At the r²SCAN level, GaAlNAs (space group P-4m2) shows a density of states within about 0.2 eV of the Fermi level of 0.105 states/eV per atom.
According to r²SCAN, GaAl2BSb4 (space group P3m1) has a density of states within about 0.2 eV of the Fermi level of 0.030 states/eV per atom.
According to HSE, Nb4Se3S (space group P-6m2) (remark: doubtful: the average over energy may be far from the value at the Fermi level itself, and can even change the other way) has a density of states within about 0.2 eV of the Fermi level of 0.406 states/eV per atom.
At the DFT-LDA level, ZrSi2-type HfGe$_2$ shows a density of states within about 0.2 eV of the Fermi level of 0.267 states/eV per atom.